When PdPt<sub>7</sub> (space group Fm-3m) is calculated with r2SCAN, the bare plasma frequency ω<sub>pl</sub> is 7.68 eV, the root mean square (RMS) electron velocity on the Fermi surface is 4.37 ×10⁵ m/s and the figure of merit ρ<sub>0λ</sub> is 4.29 ×10⁻¹⁶ Ω m².

When Ba<sub>2</sub>CuF<sub>14</sub>MgNi<sub>2</sub> (space group P-1) is calculated with r2SCAN+U, the heat of formation is -2.90 eV per atom.

We ran r2SCAN+U+rVV10 on Mn<sub>2</sub>O<sub>6</sub>Pd (space group C2/m) and found that its bulk modulus B is 80 GPa.

We ran dielectric-dependent PBE0 on the GaN/a-Tm<sub>0.6</sub>Ta<sub>0.4</sub>O<sub>1.9</sub> interface (remark: a learned potential made the glass; 4f levels left out) and found that its calculated energy gap of the insulator is 5.860 eV.

When the tetragonal ZrO<sub>2</sub>(001)/TiAl(110) interface is calculated with r2SCAN+rVV10 (remark: this method missed its lab check), the ion-clamped dielectric constant of the film perpendicular to its plane is 4.72.

We ran r2SCAN+rVV10 on the Pt(110)/NbAu<sub>2</sub>(11-20) interface, fit 2 and found that its work of separation is 4.22 J/m^2, its shortest distance across the interface is 2.63 Å and its Φ(Pt) − Φ(NbAu<sub>2</sub>) is 0.275 eV.

We ran r2SCAN with HSE06 band edges on interstitial Zn (Zn<sub>i</sub>) in O<sub>4</sub>SiZn<sub>2</sub>-II (remark: further charges may be stable) and found that its number of unpaired spins in charge state +2 is 0.00, its number of unpaired spins in charge state +1 is 1 and its number of unpaired spins in charge state 0 is 0.00.

We ran r2SCAN+rVV10 on CoPtSe4 (space group C2/m) (remark: metallic, and in good metals electrons carry most of the heat) and found that its Pugh's ductility index (B/G) is 1.89, its compressional wave velocity is 3.69 km s⁻¹, its shear-wave speed c<sub>s</sub> is 2.06 km s⁻¹, its average acoustic velocity is 2.29 km s⁻¹, its Debye temperature (Θ<sub>D</sub>) is 255 K and its κ<sub>ph</sub>,min is 0.61 W/mK.